formula & symmetry & case & functional & remark & result \\
\hline
Pb3CuHf5 & P63/mcm, hexagonal & - & DFT-r2SCAN & - & 6p orbital population per Pb atom (occupied states) 3.0; occupied Pb 6p band centre relative to EF -2.96 eV \\
CoAgSrF6 & P42nm, tetragonal & - & r2SCAN+U & - & mean atomic volume 15.5 A^3/atom \\
(100)-oriented PtTa5 surface & C2/m, monoclinic & 4.8 Å slab & DFT-PBEsol & doubtful & electronic density of states near the Fermi level (within about 0.2 eV) 1.343 states/eV per atom \\
C13H13BrO3S & P-1, triclinic & - & r2SCAN+rVV10 & - & mean atomic volume 10.3 A^3/atom \\
InMgLiO3 & Imm2, orthorhombic & - & HSE06+BSE & - & refractive index n at 589 nm with electron-hole interaction 1.990 \\
B20 RuGe & P213, cubic & Zr at the Ru position, 1/16 substitution & DFT-PBEsol & doubtful: the moment doesn't fit the electron count, so bands are partly filled on this k-mesh & net μ_spin per cell 0.641 Bohr magnetons; largest on-site spin moment 0.065 Bohr magnetons \\
SrCa2P2 & P-3m1 & interstitial P & DFT-HSE06 & further charges may be stable & ε(+2/+3) − Ev 0.21 eV; Ec − ε(+2/+3) 2.11 eV; ε(+1/+2) − Ev 0.28 eV; Ec − ε(+1/+2) 2.04 eV; ε(-1/+1) − Ev 1.22 eV; Ec − ε(-1/+1) 1.10 eV \\
Ba8CaAl12GeO24 & Pm-3m & - & DFT-r2SCAN & - & calculated E_gap 0.76 eV \\
BaIr2As2 & I4/mmm & - & DFT-HSE06 & - & calculated E_gap 0.00 eV \\
Cm2Br3 & C2/m, monoclinic & - & r2SCAN+rVV10 & - & energy above the ground-state hull 35 meV per atom; E_coh per atom 4.16 eV/atom; density ρ 7.95 g/cc; net magnetic moment 0.00 μB per formula unit; energy of formation including the spin-orbit interaction -1.586 eV/atom \\
Ir2Bi5O12 & C2/m, monoclinic & compare: mixture & DFT (LDA) & - & DFT-LDA atomic volume 13.98 A^3/atom; LDA formation energy -1.339 eV/atom; largest atomic magnetic moment in the local density approximation 0.00 Bohr magnetons \\
Ni4TbP2 & P42/mnm, tetragonal & - & DFT-r2SCAN & - & 5d orbital population per Tb atom (occupied states) 2.5; 3d orbital population per Ni atom (occupied states) 8.8; occupied Ni 3d band centre relative to EF -2.15 eV; 3p orbital population per P atom (occupied states) 3.8; occupied P 3p band centre relative to EF -4.97 eV \\
NiRh4Cu & P4/mmm & - & r2SCAN with spin–orbit coupling & - & mL(Ni) with spins along the c direction 0.075 Bohr magnetons; mL(Cu) with spins along the c direction 0.003 Bohr magnetons \\
MgV2O10P2 & P21/c, monoclinic & calculated at 600 K & r2SCAN+U & - & intragrain lattice thermal conductivity along a for a grain size of 100 nm 3.3 W/(m K); phonon thermal conductivity in the b direction inside one 100 nm grain 2.5 W/(m K); lattice thermal conductivity along the c axis within a single 100 nm grain 2.3 W/(m K) \\
TiTa3Nb4Si4 & C2/m, monoclinic & - & PET-OMat-S (machine-learned potential) & - & bulk modulus K 176 GPa \\
spinel MgRh2O4 & Fd-3m & temperature: 300, mass of: Rh, mass: 27.0 & Boltzmann equation in r2SCAN, with Rh's mass set to 27 & - & κl,avg (300 K, BTE, r2SCAN, mass of one element modified) 55.12 W/(m K); largest principal value of the r2SCAN BTE lattice thermal conductivity tensor at room temperature with the mass of one element artificially altered 55.12 W/(m K); κ_lat along the lowest-conductivity axis (T = 300 K, BTE, r²SCAN, mass of one atomic species changed) 55.12 W/(m K); κL,max/κL,min at room temperature (r²SCAN, BTE, mass of one element modified) 1.00; r2SCAN BTE isotope-pure κph at room temperature, averaged over directions, with one element assigned a different mass 56.11 W/(m K); mean fractional linewidth ⟨Γ/ω⟩ at room temperature from the phonon BTE (r2SCAN, one element assigned a different mass) 0.46 % \\